Computed values

BaMn2O4(O2)2 (Fddd) by r²SCAN -> Pugh ratio (K/G) 1.94, longitudinal speed of sound 4.68 km s⁻¹, S-wave velocity VS 2.59 km s⁻¹, average acoustic velocity 2.89 km s⁻¹, Debye temperature 362 K, minimum lattice thermal conductivity κ_min 0.97 W m⁻¹ K⁻¹
Ca2ZnIn2 (Amm2) by r²SCAN (remark: metallic, and in good metals electrons carry most of the heat) -> Pugh ratio (K/G) 1.71, longitudinal speed of sound 3.83 km s⁻¹, S-wave velocity VS 2.20 km s⁻¹, average acoustic velocity 2.44 km s⁻¹, Debye temperature 246 K, minimum lattice thermal conductivity κ_min 0.52 W m⁻¹ K⁻¹
Ca3La3Au4 (Amm2) by r²SCAN (remark: metallic, and in good metals electrons carry most of the heat) -> Pugh ratio (K/G) 4.47, longitudinal speed of sound 2.96 km s⁻¹, S-wave velocity VS 1.23 km s⁻¹, average acoustic velocity 1.39 km s⁻¹, Debye temperature 135 K, minimum lattice thermal conductivity κ_min 0.32 W m⁻¹ K⁻¹
CaCrF4 (I4/mcm) by r2SCAN+U -> Pugh ratio (K/G) 2.11, longitudinal speed of sound 6.21 km s⁻¹, S-wave velocity VS 3.35 km s⁻¹, average acoustic velocity 3.73 km s⁻¹, Debye temperature 473 K, minimum lattice thermal conductivity κ_min 1.3 W m⁻¹ K⁻¹
Rh3PdSn4 (Pm) by r²SCAN (remark: metallic, and in good metals electrons carry most of the heat) -> Pugh ratio (K/G) 2.99, longitudinal speed of sound 4.26 km s⁻¹, S-wave velocity VS 2.05 km s⁻¹, average acoustic velocity 2.31 km s⁻¹, Debye temperature 258 K, minimum lattice thermal conductivity κ_min 0.66 W m⁻¹ K⁻¹
K2CoCl4 (P21/c) by r2SCAN+U+rVV10 -> Pugh ratio (K/G) 2.34, longitudinal speed of sound 3.53 km s⁻¹, S-wave velocity VS 1.84 km s⁻¹, average acoustic velocity 2.06 km s⁻¹, Debye temperature 204 K, minimum lattice thermal conductivity κ_min 0.44 W m⁻¹ K⁻¹
Mg2In5 (P4/mbm) by r²SCAN (remark: metallic, and in good metals electrons carry most of the heat) -> Pugh ratio (K/G) 2.89, longitudinal speed of sound 3.28 km s⁻¹, S-wave velocity VS 1.60 km s⁻¹, average acoustic velocity 1.79 km s⁻¹, Debye temperature 184 K, minimum lattice thermal conductivity κ_min 0.43 W m⁻¹ K⁻¹
Nd2TiO5 (Pnma) by r²SCAN -> Pugh ratio (K/G) 2.27, longitudinal speed of sound 6.10 km s⁻¹, S-wave velocity VS 3.21 km s⁻¹, average acoustic velocity 3.59 km s⁻¹, Debye temperature 435 K, minimum lattice thermal conductivity κ_min 1.2 W m⁻¹ K⁻¹